{"formula": "HfTiNi6", "sg": "P-6m2, #187", "xc": "GGA-PBEsol", "unit cell volume [Å³]": 95.02, "number of formula units Z": 1}
{"formula": "Zn2HgSTe2", "sg": "Imm2", "xc": "MACE-MPA-0 (machine-learned potential)", "unit cell volume (12 atoms) [Å³]": 344.5, "volume per atom [Å³]": 28.71}
{"formula": "SnBiTe3", "sg": "P-31m, #162", "xc": "rev-vdW-DF2", "unit cell volume (10 atoms) [Å³]": 358.8}
{"formula": "perovskite RbMnF3", "sg": "Pm-3m", "xc": "AM05", "unit cell volume [Å³]": 76.05, "number of formula units Z": 1}